Computed values

At the r²SCAN+rVV10 level, SrCdGeS4 (Ama2) shows an elastic constant (C11) of 62.6 GPa, an elastic constant (C12) of 21.1 GPa, an elastic constant (C13) of 29.6 GPa, an elastic constant (C22) of 67.9 GPa, an elastic constant (C23) of 25.3 GPa and an elastic constant (C33) of 102 GPa. At the full matrix elements in PBEsol, on HSE06's bands level, InP (indium(III) phosphide) shows an electron mobility from full matrix elements of 4600 cm²/(V s) and a hole mobility from full matrix elements of 220 cm²/(V s). At the r2SCAN meta-GGA level, FeRuP4 (P2/m) (at 300 K) shows a frequency below which heat is carried (50%) of 141 cm-1 and a frequency below which heat is carried (90%) of 294 cm-1. According to r²SCAN+rVV10, a-Al0.52B0.25Si0.23Ox (remark: a learned potential made the glass) has a harmonic heat capacity (500 K) of 1.05 J/(g K) and a harmonic heat capacity (600 K) of 1.11 J/(g K). At the r²SCAN+rVV10 level, orthorhombic LaAsTe(100) on a wurtz-stannite Cu2HgSiS4(110) substrate, lattice match 2 shows a work of separation of 1.15 J/m², a shortest distance across of 2.43 Å and an interface dipole of -1.83 eV. According to r2SCAN meta-GGA, CaV2B6 (Immm) has a volume of 10 Å³/atom. At the r2SCAN meta-GGA level, BaPtO3 (barium platinate) (Pnma) (temperature: 300) shows a lattice thermal conductivity along c at 300 K by the Boltzmann equation in r2SCAN of 2.71 W/(m K). According to r²SCAN + spin-orbit coupling, holes in Ga3O3(PO4) (R3m) has a highest power factor over relaxation time (300 K) of 25 ×10¹⁰ W/(m K² s), a highest power factor over relaxation time (600 K) of 36 ×10¹⁰ W/(m K² s) and a highest power factor over relaxation time (900 K) of 36 ×10¹⁰ W/(m K² s). According to DD-RSH-CAM, a H interstitial defect (H_i) in In2TeSe2 (I41md) has a transition level above valence band (+1/-1) of 1.92 eV and a transition level below conduction band (+1/-1) of 0.78 eV. At the r2SCAN meta-GGA level, LaNiZnGa2 (Imm2) shows a volume of 19 Å³/atom. According to r2SCAN meta-GGA, intermetallic TiPt4Zn3 (Pmma) has a nearest neighbours (Pt–Zn) of 2.68 Å and a nearest neighbours (Ti–Pt) of 2.69 Å. At the r²SCAN and r²SCAN+rVV10 level, 3R-molybdenum(IV) selenide (remark: signs depend on the cell's orientation) shows a Pockels coefficient (r33) of 1.70 pm/V, a Pockels coefficient (r51) of 0.14 pm/V, a Pockels coefficient (r22) of 0.08 pm/V and a Pockels coefficient (r13) of 0.06 pm/V. At the r²SCAN+rVV10 level, Ta2MoTe6 (tantalum molybdenum telluride) (C2/m) shows a mean Bader charge (Ta) of 1.32 e, a mean Bader charge (Mo) of 0.53 e and a mean Bader charge (Te) of -0.53 e. At the r2SCAN meta-GGA level, intermetallic Sr2CuAu3Ga4 (P-4m2) shows a states at Fermi level with spin-orbit coupling of 0.43 per eV per atom. According to r2SCAN meta-GGA, Sr3Al2Si3O12 (Ia-3d) has a change of the mean refractive index with pressure of 0.41 10⁻³ per GPa, a largest stress-optic coefficient of 1.86 per TPa, a largest acousto-optic figure of merit for longitudinal sound of 0.07 10⁻¹⁵ s³/kg and a largest Brillouin figure n⁷p²/ρv of 7.7 10⁻⁹ m² s/kg. At the r2SCAN meta-GGA level, the (010) surface of AgPtAsS2 (Cmc21) (terminated by Ag over S) shows an outer atoms move out from slab middle (Ag) of -0.45 Å.